Computed values

CsCrTe2 [R3m] (at 1.5 GPa) was studied in MGGAC, where its net magnetic moment μ equals 0.75 Bohr magnetons per atom.

K3RbS2 [P-4m2] (at 0.5 GPa) was studied in PET-OMat-S (machine-learned potential), where its lowest zone-center optical phonon frequency (negative if imaginary) equals 60.03 cm-1.

Within r2SCAN+U, infinite-layer LaNiO₂ is found to have an imaginary part of the interband dielectric function at 0.5 eV of 8.4, an imaginary part of the interband dielectric function at 0.75 eV of 6.0, an imaginary part of the interband dielectric function at 1 eV of 4.7, an imaginary part of the interband dielectric function at 1.25 eV of 2.9, an imaginary part of the interband dielectric function at 1.5 eV of 2.0 and an imaginary part of the interband dielectric function at 2 eV of 2.0.

Sr₂AuO₂I [No. 166] was studied in MACE-MPA-0 (machine-learned potential), where its V/N equals 25.6 Å3/atom.

triclinic WO₃ [No. 2] was studied in r2SCAN shifted to the HSE06 gap, where its principal refractive index at 589 nm (axis nearly normal to the ab plane) equals 2.31, its principal refractive index at 589 nm (8° from b) equals 2.39 and its refractive index at 589 nm for light polarized at 5° to a equals 2.45.

Within HSE06 with spin–orbit coupling, mobile electrons in calcite-type MgCO₃ is found to have a thermoelectric power at 300 K and a carrier density of 1e+18 cm⁻³ of -567 uV/K, a thermoelectric power at 300 K and a carrier density of 1e+19 cm⁻³ of -370 uV/K, a thermoelectric power at 300 K and a carrier density of 1e+20 cm⁻³ of -183 uV/K and a thermoelectric power at 300 K and a carrier density of 1e+21 cm⁻³ of -55 uV/K.

K₃NaSn₃Se₈ [No. 125] was studied in r2SCAN+rVV10, where its VB1–VB2 splitting equals 0.00 eV.

Within HSE06, RbCd₄P₃ [No. 166] is found to have a calculated band gap of 0.60 eV.

In2Te3 [P21/m] (on the lattice of Sc2Te3) was studied in mTASK, where its calculated band gap equals 0.40 eV. Experimentally, unstrained In2Te3 (α, F-43m) has a band gap of 1.2 eV (0 K).

Within HSE06, Ba₃Zn₂NpO₉ [No. 164] is found to have a calculated spin-resolved band gap (one channel) of 2.40 eV.

Sn₂Hg₃Se₂Te₃ [No. 12] was studied in PBEsol, where its V/N equals 26.6 Å3/atom.

Ca₂RhGa₇ [No. 115] was studied in r²SCAN, where its imaginary part of the interband dielectric function at 0.5 eV equals 60, its imaginary part of the interband dielectric function at 0.75 eV equals 36, its imaginary part of the interband dielectric function at 1 eV equals 24, its imaginary part of the interband dielectric function at 1.25 eV equals 22, its imaginary part of the interband dielectric function at 1.5 eV equals 17 and its imaginary part of the interband dielectric function at 2 eV equals 32.

Within r2SCAN with spin–orbit coupling, holes in anti-Ruddlesden–Popper Ca4As2O [I4/mmm] is found to have a thermoelectric power at 300 K and a carrier density of 1e+18 cm⁻³ of 485 uV/K, a thermoelectric power at 300 K and a carrier density of 1e+19 cm⁻³ of 292 uV/K, a thermoelectric power at 300 K and a carrier density of 1e+20 cm⁻³ of 123 uV/K and a thermoelectric power at 300 K and a carrier density of 1e+21 cm⁻³ of 46 uV/K.

Within r²SCAN, Sc₆SnGe₂S₃ [No. 12] is found to have a number of electrons in occupied 4s states per Ge atom of 1.4, a mean energy of the filled germanium 4s states measured from the Fermi level of -8.33 eV, a number of electrons in occupied 4p states per Ge atom of 3.3, a mean energy of the filled germanium 4p states measured from the Fermi level of -1.89 eV, a number of electrons in occupied 3p states per S atom of 4.8 and a mean energy of the filled sulfur 3p states measured from the Fermi level of -4.88 eV.

AgNO₃ [No. 161] was studied in r²SCAN, where its most intense Raman peak equals 1055 cm-1, its % of total integrated Raman intensity in the dominant peak equals 44, its Raman scattering efficiency of the most intense mode equals 1100 ×10⁻⁹ per cm per sr, its Raman efficiency summed over all modes equals 2400 ×10⁻⁹ per cm per sr and its mean optical dielectric constant equals 3.42.

Within HSE06, Ta₂PdTe₅ [No. 63] is found to have a calculated band gap with SOC of 0.00 eV.

amorphous Si48N47H5 at 2.860 g/cm³ was studied in r2SCAN+rVV10 (remark: a learned potential made the glass), where its harmonic specific heat at 500 K equals 0.966 kJ/(kg K) and its harmonic specific heat at 600 K equals 1.03 kJ/(kg K).

Cd₃HgS₄ [No. 160] was studied in r²SCAN, where its unit cell dimension a equals 4.167 Å, its c equals 40.77 Å, its crystal density equals 5.412 g/cm3 and its nearest-neighbor distance averaged over all atoms equals 2.548 Å.

Antisite gallium on the neodymium sublattice in BaNdGaO₄ [No. 19] (at the chemical potential limit most favorable to the defect) was studied in r2SCAN with HSE06 band edges, where its E_f(q = 0, E_F = E_VBM) equals 2.64 eV, its E_f(q = -1, E_F = E_VBM) equals 6.33 eV and its E_f(q = -2, E_F = E_VBM) equals 9.99 eV.

Within r2SCAN with spin–orbit coupling, Hf₂FeCo [No. 225] is found to have a μ_orb of Hf (spins ∥ a) of -0.022 Bohr magnetons, a μ_orb of Fe (spins ∥ a) of 0.013 Bohr magnetons and a μ_orb of Co (spins ∥ a) of 0.061 Bohr magnetons.

Within r²SCAN, GaAlO₃ [No. 33] is found to have a Ga RMS displacement per axis at 298 K of 0.063 Å, an Al RMS displacement per axis at 298 K of 0.060 Å and an O RMS displacement per axis at 298 K of 0.069 Å.

Within r2SCAN+rVV10 and r2SCAN, C₂H₄N₈O₂Zn [No. 15] is found to have an electron–LO-phonon coupling constant α_e of 6.31 and an average LO phonon energy of 43 meV.

CdBe₃S₂Te₂ [No. 6] was studied in B1WC, where its V/N equals 20.5 Å3/atom.

AgIn₃As₂Te₂ [No. 5] was studied in r2SCAN+rVV10, where its bulk modulus B equals 50 GPa.